First-principles data

- monoclinic AgRhF$_5$ (#15): r²SCAN effective density of valence states at 300 K 1.6e+20 per cm³, distance to the next valence band of its spin 0.14 eV, distance to the valence top of the other spin 0.28 eV
- hexagonal CaCu$_3$Si$_2$ (#191): SevenNet-0 (machine-learned potential) energy of formation -0.3 eV/atom